Simulation summary

Q: What does r2SCAN+rVV10 give for AlSbSiO₆ in Pnc2, #30?
A: The volume of the unit cell (Z = 4) is 328.7 Å³ and the volume per atom is 9.130 Å³.

Q: What does r2SCAN give for Nb₄Ru₅Zn in P4/mmm, #123?
A: The volume of the conventional unit cell is 153.2 Å³, the number of formula units Z is 1 and the volume per atom is 15.32 Å³.

Task: estimate the PBEsol result for La₂Rh₃Ge in R3̄m, #166.
Answer: unit cell volume (hexagonal axes) 330.7 Å³ and number of formula units Z 3

Q: What does AM05 give for WCu₂Al in P4/mmm, #123?
A: The volume of the conventional unit cell (4 atoms) is 51.71 Å³.

Q: What does r2SCAN give for Ta₂AuAl in I4/mmm, #139?
A: The cell volume V is 134.0 Å³ and the number of atoms in the cell is 8.

Q: What does rigid-ion Morse (force field) give for GeSi₂O₆ in C2, #5?
A: The cell volume V (Z = 2) is 247.3 Å³.

Task: estimate the HSE06 result for Cs₂AgIrCl₆ in P3̄m1, #164.
Answer: unit cell volume (Z = 1) 317.4 Å³ and volume per atom 31.74 Å³

Task: estimate the r2SCAN result for YZr₄Zn₅ in P4/mmm, #123.
Answer: volume of the unit cell 191.0 Å³, number of formula units Z 1 and volume per atom 19.10 Å³